Computed values

CdI2-type magnesium iodide by DFT-HSE06 => unit cell volume (Z = 1) 115.0 Å³
FePt4PdP (P4/mmm) by DFT-r2SCAN => unit cell volume (Z = 1) 104.3 Å³
Al5NbTi6 (Cmmm) by PET-OMAD-S (machine-learned potential) => cell volume V (24 atoms) 383.1 Å³
MoTi7Zn8N16 (P1) by r2SCANh => unit-cell volume (32 atoms) 384.0 Å³